First-principles data

Task: estimate the r2SCAN+rVV10 result for ordered Sb2Se2.625S0.375 (P-1).
Answer: B0 26 GPa

Task: estimate the r2SCAN result for BiY2O2 (I4/mmm).
Answer: B0 76 GPa

Q: What does r2SCAN give for TiP-type HfAs?
A: The B0 is 135 GPa.

Task: estimate the LDA result for SnNiAg (F-43m).
Answer: B0 128 GPa

Task: estimate the r2SCAN+rVV10 result for ordered GeSe0.75S0.25 (P-1).
Answer: B0 29 GPa

Task: estimate the r2SCAN result for Ni3Fe (I4/mmm).
Answer: B0 210 GPa

Task: estimate the r2SCAN+rVV10 result for PdSO3 (P21/m).
Answer: B0 49 GPa

Task: estimate the r2SCAN+U result for melilite-type CoCa2Si2O7.
Answer: B0 97 GPa

Task: estimate the r2SCAN result for PdCrP (P-62m).
Answer: B0 151 GPa

Task: estimate the r2SCAN result for Cs2GeF6 (Fm-3m).
Answer: B0 19 GPa

Task: estimate the r2SCAN+rVV10 result for BeZnS2 (P-4m2).
Answer: B0 90 GPa

Q: What does r2SCAN give for Nb5Se2S2 (C2/m)?
A: The B0 is 130 GPa.

Q: What does r2SCAN+rVV10 give for C15H11AgCl3N5O3 (P-1)?
A: The B0 is 20 GPa.

Q: What does r2SCAN give for FeB2 (P6_3/mmc)?
A: The B0 is 263 GPa.

Task: estimate the PBEsol result for TaTiK2O6 (Fm-3m).
Answer: B0 176 GPa

Task: estimate the r2SCAN result for GaCu2Pt3 (Cmmm).
Answer: B0 211 GPa

Task: estimate the r2SCAN result for V47PdN24 (Cm).
Answer: B0 283 GPa

Q: What does LDA give for IrNaS2 (P-3m1)?
A: The B0 is 83 GPa.

Q: What does r2SCAN give for Fe3GaN (R-3m)?
A: The B0 is 163 GPa.

Task: estimate the r2SCAN+U result for Cs3FeO3 (P21/c).
Answer: B0 28 GPa

Q: What does r2SCAN give for ScCu5 (P6/mmm)?
A: The B0 is 134 GPa.

Task: estimate the r2SCAN result for AgPd3Zr6Hf2 (P4/mmm).
Answer: B0 126 GPa

Q: What does r2SCAN give for AlK2F5 (P4/mmm)?
A: The B0 is 31 GPa.

Task: estimate the r2SCAN+U result for Ca3LaCr2Ti2O12 (P1).
Answer: B0 190 GPa

When KCN (cubic, Fm-3m) is measured, the bulk modulus is 14.3 GPa (single crystal, 298 K, derived from single-crystal elastic constants).
Q: What does HSEsol give for orthorhombic KCN (Pmmn)?
A: The B0 is 17 GPa.

Task: estimate the r2SCAN result for Ga4Sr3Ge4 (C2/m).
Answer: B0 52 GPa

Q: What does r2SCAN give for Al5Co2Y (Immm)?
A: The B0 is 107 GPa.

Task: estimate the r2SCAN result for Ca2AgO2(AsO4) (Cmc21).
Answer: B0 52 GPa

Q: What does r2SCAN give for Sc3Zr3IrTe2 (P-62m)?
A: The B0 is 98 GPa.

Task: estimate the PBEsol result for NaAlGeO4 (I-4).
Answer: B0 50 GPa

When CaO (Fm-3m) is measured, the bulk modulus is 111 GPa (300 K).
Q: What does BLYP give for CaO?
A: The B0 is 102 GPa.

Q: What does r2SCAN+rVV10 give for Pd2Ba3As3 (Cmcm)?
A: The B0 is 55 GPa.